Computed values

formula, symmetry, case, functional, electronic heat capacity coefficient [mJ/(mol K²)]
GaMo2C, "R-3m, rhombohedral", -, PBEsol+DMFT, 10.828
Mg2Rh, C2/m, -, PBEsol+DMFT, 2.241
CoRh2Se6, "C2/m, monoclinic", "(100)-oriented surface, 9.1 Å slab", PBEsol+DMFT, 29.727
Ti5Se4, "I4/m, tetragonal", -, PBEsol+DMFT, 21.807
Pt3Ni4Cu, I4/mmm, at 15 GPa, PBEsol+DMFT, 46.192
NiAuO2, "R-3m, rhombohedral", -, PBEsol+DMFT, 28.224
CoNiO2, "R-3m, rhombohedral", -, PBEsol+DMFT, 11.396
Nb2CSb, "R-3m, rhombohedral", -, PBEsol+DMFT, 7.492